## La2MgIr4As3 (space group No. 115)
DFT-r2SCAN results
elastic constant (C11): 227 GPa
elastic constant (C12): 108 GPa
elastic constant (C13): 123 GPa
elastic constant (C33): 181 GPa
elastic constant (C44): 64.8 GPa
elastic constant (C66): 78.0 GPa

## K2WO3S (space group C2/m)
DFT-HSE06 results
computed least direct gap: 4.63 eV
computed band gap with spin-orbit coupling: 4.58 eV
computed least direct gap with spin-orbit coupling: 4.58 eV

## CaZn7O8 (space group No. 156), (10-10) biaxial strain, ε∥ = +2.25%, ε⊥ = 0
DFT-PBEsol results
remark: doubtful
static dielectric constant: 11

## cubic CdS(110) on top of InAs(110)
r²SCAN+rVV10 results
valence offset (film less substrate): -1.13 eV

## SrCaTe2 (space group P63/mmc)
r²SCAN+rVV10 results
formation energy: -1.9 eV per atom

## 2L-PtI4
r²SCAN+rVV10 results
remark: this method failed a lab check: normal stiffness
normal stiffness: 39.0 GPa/nm

## BaIrGe (space group No. 129)
DFT-HSE06 results
remark: doubtful: it includes the strain energy of another functional's geometry
formation energy: -0.7 eV per atom

## Cs2RbAlH6 (space group No. 225)
DFT-r2SCAN results
electrons per atom (filled shells, H 1s): 1.4
band centre from the valence band top (filled shells, H 1s): -1.50 eV

## La2MnVO6 (space group No. 14)
r²SCAN+U results
log moment slope with log volume: 0.06
hydrostatic bulk modulus: 152 GPa

## Ba2LaF8 (space group No. 71)
DFT-r2SCAN results
field gradient Vzz (Ba): -7.02 ×10²¹ V/m²
field gradient's asymmetry (Ba): 0.82
quadrupole coupling size (Ba): 40.0 MHz
highest NQR line (Ba): 22.1 MHz
field gradient Vzz (La): 11.0 ×10²¹ V/m²
field gradient's asymmetry (La): 0.28

## Mg5InGa (space group No. 15)
DFT-r2SCAN results
nearest neighbours (Mg–Ga): 2.79 Å
nearest neighbours (Mg–In): 2.83 Å

## nitrogen (N) (space group No. 20), at 2 gigapascals
HSE06+D3 results
remark: doubtful: two programs disagree under rVV10
lattice constant a: 3.724 Å
lattice constant c: 6.229 Å
shortest distance from N to its first shell of neighbours: 1.101 Å
longest distance from N to its first shell of neighbours: 1.101 Å
change in volume: -21.27 %